According to r2SCAN + SOC, electrons in GeTa2O6 (space group Cc) has a peak relaxation-time-normalized power factor at room temperature of 15 ×10¹⁰ W/(m K² s), a peak relaxation-time-normalized power factor at 600 K of 21 ×10¹⁰ W/(m K² s) and a peak relaxation-time-normalized power factor at 900 K of 24 ×10¹⁰ W/(m K² s).
At the HSE06 + SOC level, electrons in GeSb2Te4 (space group R3m) shows a maximum S²σ/τ at 600 K for abs(S) ≥ 100 μV/K of 29 ×10¹⁰ W/(m K² s).
According to r2SCAN + SOC, electrons in the conduction band of monoclinic LiNa2K3TeO6 (space group Cc) has a peak relaxation-time-normalized power factor at room temperature of 2.8 ×10¹⁰ W/(m K² s), a peak relaxation-time-normalized power factor at 600 K of 7.7 ×10¹⁰ W/(m K² s) and a peak relaxation-time-normalized power factor at 900 K of 14 ×10¹⁰ W/(m K² s).
At the r2SCAN + SOC level, hole-type charge carriers in monoclinic Zn2Cd2TeSe3 (space group C2) shows a maximum S²σ/τ at 600 K for abs(S) ≥ 100 μV/K of 20 ×10¹⁰ W/(m K² s).
According to HSE06 + SOC, electrons in the conduction band of monoclinic ScZnF5 (space group C2/c) has a maximum S²σ/τ at room temperature for abs(S) ≥ 100 μV/K of 3.4 ×10¹⁰ W/(m K² s).
At the hybrid DFT (HSE06) level, hole-type charge carriers in cubic Rh3PrC (space group Pm-3m) shows a peak relaxation-time-normalized power factor at 600 K of 0.12 ×10¹⁰ W/(m K² s) and a peak relaxation-time-normalized power factor at 900 K of 1.6 ×10¹⁰ W/(m K² s).
According to r2SCAN + SOC, electrons in the conduction band of rhombohedral ScInB2O6 (space group R-3) has a maximum S²σ/τ at room temperature for abs(S) ≥ 100 μV/K of 14 ×10¹⁰ W/(m K² s).
According to HSE06 + SOC, electrons in the conduction band of rhombohedral Cd2BaLi2Ge2 (space group R-3m) has a peak relaxation-time-normalized power factor at 900 K of 5.5 ×10¹⁰ W/(m K² s).
According to r2SCAN + SOC, hole-type charge carriers in monoclinic BiLaO4 (space group C2/c) (remark: The undoped crystal's own electrons and holes change the coefficient by 10 μV/K or more up to 10¹⁸ per cm³ at 900 K, and the second set's often at heavier doping and lower temperature too. Those values hang on the gap, and on giving electrons and holes the same relaxation time. r2SCAN usually makes a gap too narrow. HSE06 gives these bands a gap of 2.49 eV) has a peak relaxation-time-normalized power factor at room temperature of 15 ×10¹⁰ W/(m K² s), a peak relaxation-time-normalized power factor at 600 K of 22 ×10¹⁰ W/(m K² s) and a peak relaxation-time-normalized power factor at 900 K of 24 ×10¹⁰ W/(m K² s).
According to HSE06 + SOC, electrons in the conduction band of tetragonal SrSbSe2F (space group P4/nmm) has a peak relaxation-time-normalized power factor at room temperature of 28 ×10¹⁰ W/(m K² s), a peak relaxation-time-normalized power factor at 600 K of 100 ×10¹⁰ W/(m K² s) and a peak relaxation-time-normalized power factor at 900 K of 190 ×10¹⁰ W/(m K² s).
At the hybrid DFT (HSE06) level, electrons in the conduction band of orthorhombic SnTb2S5 (space group Pbam) shows a peak relaxation-time-normalized power factor at room temperature of 3.0 ×10¹⁰ W/(m K² s), a peak relaxation-time-normalized power factor at 600 K of 11 ×10¹⁰ W/(m K² s) and a peak relaxation-time-normalized power factor at 900 K of 22 ×10¹⁰ W/(m K² s).
At the HSE06 + SOC level, hole-type charge carriers in tetragonal HgMgSi2P4 (space group I-4) shows a peak relaxation-time-normalized power factor at room temperature of 42 ×10¹⁰ W/(m K² s), a peak relaxation-time-normalized power factor at 600 K of 71 ×10¹⁰ W/(m K² s) and a peak relaxation-time-normalized power factor at 900 K of 80 ×10¹⁰ W/(m K² s).
At the r2SCAN + SOC level, electrons in the conduction band of triclinic SrGa2P4O14 (space group P-1) shows a peak relaxation-time-normalized power factor at room temperature of 2.9 ×10¹⁰ W/(m K² s), a peak relaxation-time-normalized power factor at 600 K of 8.1 ×10¹⁰ W/(m K² s) and a peak relaxation-time-normalized power factor at 900 K of 14 ×10¹⁰ W/(m K² s).
At the HSE06 + SOC level, electrons in the conduction band of 1:2 ordered perovskite Ta2ZnBa3O9 shows a maximum S²σ/τ at room temperature for abs(S) ≥ 100 μV/K of 4.5 ×10¹⁰ W/(m K² s).
According to HSE06 + SOC, electrons in the conduction band of monoclinic WBaTeO5F2 (space group P21/c) has a peak relaxation-time-normalized power factor at room temperature of 5.9 ×10¹⁰ W/(m K² s), a peak relaxation-time-normalized power factor at 600 K of 6.3 ×10¹⁰ W/(m K² s) and a peak relaxation-time-normalized power factor at 900 K of 8.7 ×10¹⁰ W/(m K² s).
According to r2SCAN + SOC, electrons in Zn2Ge2As3P (space group C2) (remark: The undoped crystal's own electrons and holes change the coefficient by 10 μV/K or more up to 10¹⁸ per cm³ at 900 K, and the second set's often at heavier doping and lower temperature too. Those values hang on the gap, and on giving electrons and holes the same relaxation time. r2SCAN usually makes a gap too narrow. HSE06 gives these bands a gap of 1.30 eV) has a peak relaxation-time-normalized power factor at room temperature of 15 ×10¹⁰ W/(m K² s), a peak relaxation-time-normalized power factor at 600 K of 50 ×10¹⁰ W/(m K² s) and a peak relaxation-time-normalized power factor at 900 K of 92 ×10¹⁰ W/(m K² s).
According to HSE06 + SOC, hole-type charge carriers in orthorhombic KSCN (space group Pbcm) has a peak relaxation-time-normalized power factor at room temperature of 12 ×10¹⁰ W/(m K² s), a peak relaxation-time-normalized power factor at 600 K of 24 ×10¹⁰ W/(m K² s) and a peak relaxation-time-normalized power factor at 900 K of 32 ×10¹⁰ W/(m K² s).
According to r2SCAN + SOC, electrons in the conduction band of orthorhombic SnCu2Se2S (space group Cmc21) (remark: The undoped crystal's own electrons and holes change the coefficient by 10 μV/K or more up to 10¹⁸ per cm³ at 300 K, up to 10¹⁹ at 600 K and up to 10²⁰ at 900 K, and the second set's often at heavier doping and lower temperature too. Those values hang on the gap, and on giving electrons and holes the same relaxation time. r2SCAN usually makes a gap too narrow. HSE06 gives these bands a gap of 0.43 eV) has a peak relaxation-time-normalized power factor at room temperature of 9.3 ×10¹⁰ W/(m K² s), a peak relaxation-time-normalized power factor at 600 K of 22 ×10¹⁰ W/(m K² s) and a peak relaxation-time-normalized power factor at 900 K of 28 ×10¹⁰ W/(m K² s).
According to HSE06 + SOC, hole-type charge carriers in tetragonal WIn2O6 (space group P42/mnm) has a peak relaxation-time-normalized power factor at room temperature of 5.1 ×10¹⁰ W/(m K² s), a peak relaxation-time-normalized power factor at 600 K of 14 ×10¹⁰ W/(m K² s) and a peak relaxation-time-normalized power factor at 900 K of 23 ×10¹⁰ W/(m K² s).
At the r2SCAN + SOC level, electrons in the conduction band of monoclinic Y2Si2O7 (space group P21/m) shows a peak relaxation-time-normalized power factor at room temperature of 2.9 ×10¹⁰ W/(m K² s), a peak relaxation-time-normalized power factor at 600 K of 7.4 ×10¹⁰ W/(m K² s) and a peak relaxation-time-normalized power factor at 900 K of 12 ×10¹⁰ W/(m K² s).
According to r2SCAN + SOC, hole-type charge carriers in rhombohedral RhCuS2 (space group R-3m) (remark: The undoped crystal's own electrons and holes change the coefficient by 10 μV/K or more up to 10¹⁸ per cm³ at 600 K and up to 10¹⁹ at 900 K, and the second set's often at heavier doping and lower temperature too. Those values, of which some even have their sign reversed, hang on the gap, and on giving electrons and holes the same relaxation time. r2SCAN usually makes a gap too narrow. HSE06 gives these bands a gap of 1.65 eV) has a peak relaxation-time-normalized power factor at room temperature of 29 ×10¹⁰ W/(m K² s), a peak relaxation-time-normalized power factor at 600 K of 65 ×10¹⁰ W/(m K² s) and a peak relaxation-time-normalized power factor at 900 K of 91 ×10¹⁰ W/(m K² s).
According to HSE06 + SOC, hole-type charge carriers in monoclinic ordered RuAs1.5P0.5 (space group Pm) has a maximum S²σ/τ at room temperature for abs(S) ≥ 100 μV/K of 7.7 ×10¹⁰ W/(m K² s).
According to r2SCAN + SOC, electrons in SmAsO4 (space group I41/amd) has a maximum S²σ/τ at 600 K for abs(S) ≥ 100 μV/K of 7.7 ×10¹⁰ W/(m K² s) and a maximum S²σ/τ at 900 K for abs(S) ≥ 100 μV/K of 15 ×10¹⁰ W/(m K² s).
At the r2SCAN + SOC level, hole-type charge carriers in orthorhombic GaTeCl (space group Pnnm) shows a maximum S²σ/τ at 600 K for abs(S) ≥ 100 μV/K of 11 ×10¹⁰ W/(m K² s).